DFT results

We ran r²SCAN+D4 on orthorhombic InAl<sub>4</sub>P<sub>3</sub>As<sub>2</sub> [No. 44] and found that its unit cell volume (20 atoms) is 444.1 Å³.